At the r²SCAN level, Ti$_4$CuInC$_2$ (space group P$\bar{6}$m2) shows a reflectance (450 nm) of 46 %, a reflectance (550 nm) of 46 %, a reflectance (633 nm) of 44 % and a reflectance (650 nm) of 44 %.

According to r2SCAN + SOC, BaP$_3$ (space group C2/m) (remark: The undoped crystal's own electrons and holes change the coefficient by 10 μV/K or more up to 10¹⁸ per cm³ at 600 K and up to 10¹⁹ at 900 K, and the second set's often at heavier doping and lower temperature too. Those values, of which some even have their sign reversed, hang on the gap, and on giving electrons and holes the same relaxation time. r2SCAN usually makes a gap too narrow. HSE06 gives these bands a gap of 1.16 eV) has a undoped conductivity over relaxation time (600 K) of 0.0049 ×10¹⁸ per Ω m s and a undoped conductivity over relaxation time (900 K) of 0.11 ×10¹⁸ per Ω m s.